MoSi2 contact on Si (111), with In segregation | r2SCAN | interface energy: 1.64 J/m2
TiSi contact on AlN (000-1) | r2SCAN | interface energy: 2.91 J/m2
Mo contact on GaSb (100) | r2SCAN | interface energy: 1.24 J/m2
Sc3Si5 contact on O-terminated diamond (100) | r2SCAN | interface energy: -3.37 J/m2
RhIn on Ge(001) | r2SCAN | interface energy: 0.64 J/m2
CrP2 on ZnO(0001) | r2SCAN | interface energy: 1.45 J/m2
Na on InGaP2(110) | r2SCAN | interface energy: -0.54 J/m2
ScGa3 contact on InGaAs2 (110) | r2SCAN | interface energy: 0.28 J/m2
Ti3Au contact on InGaAs2 (001) | r2SCAN | interface energy: -0.33 J/m2
TiAl3 on β-Ga2O3(100) | r2SCAN | interface energy: -2.25 J/m2
LaPd5 contact on InAlP2 (110) | r2SCAN | interface energy: -0.21 J/m2
TaSi2 contact on Si (111), with In segregation | r2SCAN | interface energy: 1.83 J/m2
TiNi3 contact on 6H-SiC (0001) | r2SCAN | interface energy: 1.40 J/m2
CoGa3 contact on AlP (001) | r2SCAN | interface energy: 1.10 J/m2
VNi3 on β-Ga2O3(001) | r2SCAN | interface energy: 1.93 J/m2
CuSe2 on 4H-SiC(000-1) | r2SCAN | interface energy: 1.06 J/m2
YAu on GaP(110) | r2SCAN | interface energy: -0.33 J/m2
W contact on BeTe (110) | r2SCAN | interface energy: 2.22 J/m2
NiGe contact on InP (100) | r2SCAN | interface energy: 0.958 J/m2
Sr contact on AlP (001) | r2SCAN | interface energy: -1.12 J/m2
Pt on CdS(10-10) | r2SCAN | interface energy: 0.75 J/m2
Nb contact on AlSb (110) | r2SCAN | interface energy: 0.65 J/m2
Ni3Ge contact on α-Ga2O3 (0001) | r2SCAN | interface energy: 1.43 J/m2
Yb3Ge5 contact on 4H-SiC (000-1) | r2SCAN | interface energy: 1.97 J/m2
CoSi contact on ZnTe (110) | r2SCAN | interface energy: 1.96 J/m2
YAu on 4H-SiC(000-1) | r2SCAN | interface energy: 1.16 J/m2
YZn on Si(001) | r2SCAN | interface energy: -0.29 J/m2
NbC contact on β-Ga2O3 (001) | r2SCAN | interface energy: 1.42 J/m2
LaPt5 on InAlAs2(001) | r2SCAN | interface energy: 0.59 J/m2
Mo2B contact on α-Ga2O3 (11-20) | r2SCAN | interface energy: 1.75 J/m2
YS contact on SiGe (110) | r2SCAN | interface energy: 0.61 J/m2
ZrGe2 contact on GaN (000-1) | r2SCAN | interface energy: 1.00 J/m2